crystal; space group; case; method; remark; result
La6As2SeS3; C2/m; -; r²SCAN+rVV10; -; "mean Bader effective charge QB of La 1.61 e; mean Bader effective charge QB of As -1.78 e; mean Bader effective charge QB of Se -1.46 e; mean Bader effective charge QB of S -1.54 e"
TaSr2N3; #36; C atom occupying a N lattice site (CN), Wyck. 4a, frac. coords. 0 0.39 0.13, most defect-favoring growth limit; r²SCAN with HSE06 band edges; -; "defect formation energy of the +1 charge state for EF at the valence band edge 1.56 eV; defect formation energy of the 0 charge state for EF at the valence band edge 1.76 eV; defect formation energy of the -1 charge state for EF at the valence band edge 3.24 eV"
CaAsP; #6; at a temperature of 300 K; DFT-r2SCAN; -; "median mean free path of heat carriers 24 nm; median heat-carrier speed 2.6 km s⁻¹; median lifetime of the phonons responsible for heat conduction 8.1 ps"
Ca4Na3RbCl12; #204; -; r²SCAN+rVV10 shifted to the HSE06 gap; -; "direct absorption onset at α = 10 μm⁻¹ 7.43 eV; direct absorption coefficient at 589 nm 0.00 per μm; ideal solar cell efficiency η (thickness L = 0.5 μm, direct absorption) 0.0 %"
NaPO3 (sodium metaphosphate); #2; -; DFT-r2SCAN; -; "C11 153 GPa; C12 25.8 GPa; C13 26.4 GPa; C22 90.2 GPa; C23 26.6 GPa; C33 68.6 GPa"
cubic gallium(III) phosphide; -; O-N pair (OP–NP); DFT-r2SCAN; -; minimum energy found with respect to the nearest pair for charge +1 and defect–defect distance 5.45 Å 0.21 eV
NbFe2Ba3O9; #164; -; r²SCAN+U; -; "number of 2p electrons per oxygen atom in filled states 5.1; oxygen 2p band centre (filled states only, Fermi level at zero) -2.62 eV"
La6AuIn; I4/mmm; -; DFT-r2SCAN; -; resistivity–mean free path product along the worst axis 25.2 ×10⁻¹⁶ Ω m²
GaScNa2S4; #82; -; DFT-PBEsol; doubtful: two programs disagree under PBEsol; "speed of sound (shear waves, polycrystal) 1.518 km s⁻¹; Debye characteristic temperature from elastic data 176.8 K"
YCsTe4; #125; -; r²SCAN+rVV10; -; "shear modulus G 18.3 GPa; Young's modulus 45.8 GPa; Poisson coefficient 0.25; density 5.50 g/cm³; bulk modulus under hydrostatic loading 29.6 GPa; universal anisotropy factor AU 1.4"
film of Pd2Si on AlGaN2(0001); -; -; DFT-r2SCAN; -; interfacial energy per unit area (γ_int) 1.87 J/m2
AuHf2B2; #65; -; DFT-r2SCAN; -; Hf NQR frequency ν_NQR (highest line) 100 MHz
HgZn2Te3; Cc; -; r²SCAN with spin–orbit coupling; The undoped crystal's own electrons and holes change the coefficient by 10 μV/K or more up to 10¹⁸ per cm³ at 900 K, and the second set's often at heavier doping and lower temperature too. Those values hang on the gap, and on giving electrons and holes the same relaxation time. r2SCAN usually makes a gap too narrow. HSE06 gives these bands a gap of 1.14 eV; "thermopower S (undoped, T = 600 K) -432 μV/K; thermopower S (undoped, T = 900 K) -280 μV/K"
Al4In3P7; #160; under uniaxial strain of +1.2% in the [1-100] direction; DFT-r2SCAN; -; volume per atom 23 A^3/atom
InAsS; #11; at a temperature of 300 K; r²SCAN+rVV10; -; "median mean free path of heat carriers 4.3 nm; median heat-carrier speed 2.0 km s⁻¹; median lifetime of the phonons responsible for heat conduction 2.2 ps"
Sr3BaCs4As2Sb2; #42; -; DFT-PBEsol; -; "frequency of the highest optical mode at Γ in the computed cell 148.8 cm^-1; ΔE_mix vs. P4mm Cs2Sr2AsSb and P4mm Cs2Ba2AsSb 3.201 meV atom⁻¹"